{"compound": "CuZn9O10", "space_group": "P1", "method": "r2SCAN+U+rVV10", "unit cell volume [Å³]": 233.4, "number of atoms in the cell": 20}
{"compound": "SnSi2", "space_group": "Fm-3m", "method": "DFT (PBE)", "unit cell volume [Å³]": 281.6, "number of formula units Z": 4}
{"compound": "Y6GeSb3Se2", "space_group": "C2/m", "method": "r2SCAN+rVV10", "unit cell volume (24 atoms) [Å³]": 646.1}
{"compound": "Cs2AcLaSe4", "space_group": "P2/m", "method": "DFT (r2SCAN)", "unit cell volume (Z = 1) [Å³]": 302.2, "volume per atom [Å³]": 37.77}
{"compound": "CeHf7O16", "space_group": "P-1", "method": "DFT (r2SCAN)", "unit cell volume [Å³]": 572.2, "number of formula units Z": 2, "volume per atom [Å³]": 11.92}
{"compound": "AlInGaBAs4", "space_group": "Pm", "method": "DFT (PBEsol)", "unit cell volume [Å³]": 171.0, "number of formula units Z": 1}
{"compound": "MgHgPt3Si", "space_group": "R3m", "method": "hybrid DFT (HSE06)", "unit cell volume (hexagonal axes, Z = 3) [Å³]": 294.6}
{"compound": "Pr2Zr2O5S2", "space_group": "I4/mmm", "method": "DFT (PBEsol)", "unit cell volume [Å³]": 374.7, "number of formula units Z": 2}
{"compound": "AlPbP", "space_group": "P3m1", "method": "SCAN+rVV10", "unit cell volume [Å³]": 152.2, "number of formula units Z": 2}
{"compound": "Cd2ZnS2Se", "space_group": "Imm2", "method": "DFT (PBEsol)", "unit cell volume [Å³]": 286.7, "number of atoms in the cell": 12, "volume per atom [Å³]": 23.89}
{"compound": "ordered BeTe0.25Se0.75", "space_group": "P-43m", "method": "DFT (r2SCAN)", "unit cell volume [Å³]": 148.2, "number of atoms in the cell": 8}
{"compound": "MgSnO3", "space_group": "Cmcm", "method": "DFT (r2SCAN)", "unit cell volume [Å³]": 216.3, "number of atoms in the cell": 20}
{"compound": "BaSrZr2O6", "space_group": "Pmm2", "method": "rigid-ion Morse (force field)", "remark": "doubtful", "unit cell volume [Å³]": 145.8, "number of formula units Z": 1}
{"compound": "Hf2Ti2N3", "space_group": "C2/m", "method": "DFT (r2SCAN)", "unit cell volume [Å³]": 167.9, "number of formula units Z": 2, "volume per atom [Å³]": 11.99}
{"compound": "SrSc2O4", "space_group": "Ama2", "method": "DFT (r2SCAN)", "unit cell volume [Å³]": 478.6, "number of formula units Z": 4}
{"compound": "EuAgBi", "space_group": "P63/mmc", "method": "DFT (r2SCAN)", "unit cell volume [Å³]": 171.8, "number of formula units Z": 2, "volume per atom [Å³]": 28.63}
{"compound": "WReAl", "space_group": "P4/nmm", "method": "DFT (r2SCAN)", "unit cell volume [Å³]": 89.22, "number of formula units Z": 2, "volume per atom [Å³]": 14.87}
{"compound": "Ti2MoN3", "space_group": "I4/mmm", "method": "PET-MAD-S 1.6 (machine-learned potential)", "unit cell volume (Z = 2) [Å³]": 116.2}
{"compound": "ScTa2Sn4", "space_group": "I4/mmm", "method": "PET-MAD-S 1.6 (machine-learned potential)", "unit cell volume (Z = 2) [Å³]": 302.7}
{"compound": "Hg4TeSO8", "space_group": "P2", "method": "rev-vdW-DF2", "unit cell volume (Z = 1) [Å³]": 256.4, "volume per atom [Å³]": 18.32}
{"compound": "Ga4Sb3Bi", "space_group": "P-4m2", "method": "SevenNet-0+D3(BJ) (machine-learned potential)", "unit cell volume [Å³]": 236.3, "number of formula units Z": 1, "volume per atom [Å³]": 29.54}
{"compound": "MnCoAl", "space_group": "P4/nmm", "method": "MACE-MPA-0 (machine-learned potential)", "unit cell volume [Å³]": 68.95, "number of formula units Z": 2}
{"compound": "Na2BaSnS4", "space_group": "I-42m", "method": "DFT (r2SCAN)", "unit cell volume [Å³]": 425.9, "number of formula units Z": 2}
{"compound": "Na2InAlTe4", "space_group": "Pc", "method": "r2SCAN+rVV10", "unit cell volume [Å³]": 568.0, "number of formula units Z": 2}